DFT results

CaGa3N3 (space group R3m) / HSE06 with spin-orbit coupling where it matters, averaged at 300 K, over all directions / mean hole mass in HSE06 0.50 mₑ